Ba6ZnIn2 in P42/mnm, #136
functional: r2SCAN meta-GGA
calculated bandgap energy: 0.00 eV

2H-strontium nickelate, +0.8% biaxial strain parallel to (11-20)
functional: vdW-DF3-opt1
calculated bandgap energy: 1.09 eV

BaCu6Te6Se in P2, #3
functional: r2SCAN meta-GGA
calculated bandgap energy: 0.00 eV

beta-lithium gallium oxide
functional: r2SCAN meta-GGA
calculated bandgap energy: 3.97 eV
experimental value: band gap 5.2 eV

PuAm6O12 in R-3
functional: HSE06 hybrid DFT
calculated bandgap energy: 0.00 eV

CaGa8 in I4/mmm
functional: r2SCAN meta-GGA
calculated bandgap energy: 0.00 eV

RhRu2O6 in P321
functional: HSE06 hybrid DFT
calculated bandgap energy: 0.68 eV

Ba2PdSi in Amm2, #38
functional: HSE06 hybrid DFT
calculated bandgap energy: 0.00 eV

Ti2PtSi2 in Immm, #71
functional: HSE06 hybrid DFT
calculated bandgap energy: 0.00 eV

Sc2IrIn8 in P4/mmm, #123
functional: r2SCAN meta-GGA
calculated bandgap energy: 0.00 eV

Sc2Te in I4/mmm, #139
functional: HSE06 hybrid DFT
calculated bandgap energy: 0.00 eV

Cs3K2TcO6 in C2/m, #12
functional: HSE06 hybrid DFT
calculated bandgap energy: 2.79 eV

C8H6N2O2Se4 in P-1, #2
functional: r²SCAN+D3(BJ)
calculated bandgap energy: 0.85 eV

Mg8Zn2In in C2/m, #12
functional: r2SCAN meta-GGA
calculated bandgap energy: 0.00 eV

K3GeTe3 in C2/c
functional: HSE06 hybrid DFT
calculated bandgap energy: 1.95 eV

TaMoS3Te in P3m1, #156
functional: LDA (VWN)
calculated bandgap energy: 0.00 eV